DFT results

At the r²SCAN+SOC level, Y2Co3Ge (#166) shows an orbital contribution to the Y magnetic moment with spins oriented along the c axis of -0.003 μ_B, an orbital contribution to the Co magnetic moment with spins oriented along the c axis of 0.074 μ_B and an orbital moment μL of Co for spins parallel to the a axis of 0.076 μ_B.

At the r²SCAN+SOC level, Zr2CoRh (Pmn21) shows a Co orbital magnetic moment (spin quantization axis along b) of 0.039 μ_B, a Rh orbital magnetic moment (spin quantization axis along b) of 0.000 μ_B and an orbital contribution to the Rh magnetic moment with spins oriented along the c axis of 0.003 μ_B.

According to r²SCAN+SOC, Li4Ca3Cr2N6 (#12) has a Cr orbital magnetic moment (spin quantization axis along b) of -0.016 μ_B.

According to r²SCAN+SOC, BaNiRh2 (R-3m) has an orbital contribution to the Ni magnetic moment with spins oriented along the c axis of 0.028 μ_B and an orbital moment μL of Ni for spins parallel to the a axis of 0.057 μ_B.

At the r²SCAN+SOC level, Sc2FeIr9 (#123) shows an orbital contribution to the Fe magnetic moment with spins oriented along the c axis of 0.050 μ_B.

At the r²SCAN+SOC level, Mn6CoRu (#65) shows an orbital moment μL of Co for spins parallel to the a axis of 0.050 μ_B and a Co orbital magnetic moment (spin quantization axis along b) of 0.047 μ_B.

According to r²SCAN+SOC, Ti4MoCo5 (#123) has an orbital contribution to the Mo magnetic moment with spins oriented along the c axis of -0.019 μ_B.

According to r²SCAN+SOC, Fr2KGdBr6 (#225) has an orbital moment μL of Gd for spins parallel to the a axis of 0.016 μ_B.

At the r²SCAN+SOC level, Mn2RuAs (F-43m) shows an orbital magnetic moment of ruthenium with spins along [1 −1 1] of -0.041 μ_B.

At the r²SCAN+SOC level, La2Co2GaC (#71) shows a Co orbital magnetic moment (spin quantization axis along b) of 0.043 μ_B and an orbital contribution to the La magnetic moment with spins oriented along the c axis of -0.001 μ_B.

According to r²SCAN+SOC, La2Mg4CoPd (#38) has an orbital contribution to the Co magnetic moment with spins oriented along the c axis of 0.069 μ_B and an orbital contribution to the Pd magnetic moment with spins oriented along the c axis of 0.002 μ_B.

According to r²SCAN+SOC, Mg5CrS6 (C2/m) has a Cr orbital moment for magnetization along [1 0 0.98] of -0.025 μ_B and a Cr orbital magnetic moment (spin quantization axis along b) of -0.025 μ_B.

At the r²SCAN+SOC level, TiCoNiSn (#216) shows an orbital magnetic moment of cobalt with spins along [1 −1 1] of 0.047 μ_B, an orbital magnetic moment of nickel with spins along [1 −1 1] of 0.007 μ_B, an orbital magnetic moment of titanium with spins along [110] of -0.001 μ_B, an orbital magnetic moment of cobalt with spins along [110] of 0.051 μ_B and an orbital magnetic moment of nickel with spins along [110] of 0.007 μ_B.

At the r²SCAN+SOC level, Mo2CoPt (#47) shows an orbital contribution to the Co magnetic moment with spins oriented along the c axis of 0.072 μ_B and a Co orbital magnetic moment (spin quantization axis along b) of 0.045 μ_B.

At the r²SCAN+SOC level, VRhPd2 (#59) shows an orbital contribution to the V magnetic moment with spins oriented along the c axis of -0.001 μ_B and an orbital moment μL of V for spins parallel to the a axis of -0.006 μ_B.

According to r²SCAN+SOC, TiFeCoGe (F-43m) has an orbital contribution to the Co magnetic moment with spins oriented along the c axis of 0.035 μ_B and an orbital moment μL of Co for spins parallel to the a axis of 0.035 μ_B.

According to r²SCAN+SOC, Mn2Co5GeB2 (#127) has an orbital contribution to the Ge magnetic moment with spins oriented along the c axis of 0.003 μ_B and an orbital moment μL of Ge for spins parallel to the a axis of 0.001 μ_B.

At the r²SCAN+SOC level, TiCoNiPt (#47) shows an orbital contribution to the Co magnetic moment with spins oriented along the c axis of 0.054 μ_B, an orbital contribution to the Pt magnetic moment with spins oriented along the c axis of 0.031 μ_B and a Ti orbital magnetic moment (spin quantization axis along b) of -0.007 μ_B.

At the r²SCAN+SOC level, V2SnC (#166) shows an orbital contribution to the V magnetic moment with spins oriented along the c axis of -0.008 μ_B and an orbital magnetic moment of vanadium with spins along [110] of -0.012 μ_B.

At the r²SCAN+SOC level, Ti2FeRh (#225) shows an orbital moment μL of Ti for spins parallel to the a axis of -0.012 μ_B, an orbital moment μL of Fe for spins parallel to the a axis of 0.019 μ_B and an orbital moment μL of Rh for spins parallel to the a axis of 0.018 μ_B.

According to r²SCAN+SOC, Ta2Fe3Co (#194) has an orbital contribution to the Fe magnetic moment with spins oriented along the c axis of 0.046 μ_B, an orbital contribution to the Co magnetic moment with spins oriented along the c axis of 0.149 μ_B, an orbital moment μL of Ta for spins parallel to the a axis of -0.007 μ_B, an orbital moment μL of Fe for spins parallel to the a axis of 0.071 μ_B and an orbital moment μL of Co for spins parallel to the a axis of 0.106 μ_B.

According to r²SCAN+SOC, Zn2GaV3O8 (#148) has an orbital contribution to the V magnetic moment with spins oriented along the c axis of -0.028 μ_B and an orbital moment μL of V for spins parallel to the a axis of -0.026 μ_B.

According to r²SCAN+SOC, Ag2BiF6 (#12) has an Ag orbital moment for magnetization along [0.61 0 1] of 0.043 μ_B and an Ag orbital moment for magnetization along [−0.56 0 1] of 0.058 μ_B.

At the r²SCAN+SOC level, CoIr (#166) shows an orbital contribution to the Co magnetic moment with spins oriented along the c axis of 0.102 μ_B.